* Sr₄ZrTi₃O₁₂ (No. 229): DFT-PBE unit cell volume 511.4 Å³, number of formula units Z 2, volume per atom 12.78 Å³
* Na₂S₃ (No. 5): r2SCAN+rVV10 unit-cell volume 648.9 Å³, number of formula units Z 6